Within r2SCAN meta-GGA, NaCa3RuO6 [R-3c] is found to have a rms displacement along one axis at 298 K (Na) of 0.093 Å, a rms displacement along one axis at 298 K (Ca) of 0.080 Å, a rms displacement along one axis at 298 K (Ru) of 0.057 Å and a rms displacement along one axis at 298 K (O) of 0.083 Å.